| compound | space group | theory | calculated energy band gap [eV] | expt. |
|---|---|---|---|---|
| CeHfO4 | I41/a | DFT-HSE06 | 3.57 | - |
| iridarsenite (iridium diarsenide) | - | DFT-HSE06 | 1.43 | optical gap 1.0 eV (298 K, approximate) |
| tetragonal Be2Hg2MgSe5 | #119 | DFT-HSE06 | 1.70 | - |
| orthorhombic ZnBeP2 | #29 | DFT-HSE06 | 1.37 | - |
| Ni8Cu | I4/mmm | DFT (LDA) | 0.00 | - |
| monoclinic Zn2CuCl6 | #15 | r2SCAN+U+rVV10 | 1.23 | - |
| orthorhombic PtPdAgO4 | #74 | DFT-HSE06 | 1.66 | - |
| tetragonal TaZrScO6 | #102 | DD-RSH-CAM | 5.85 | - |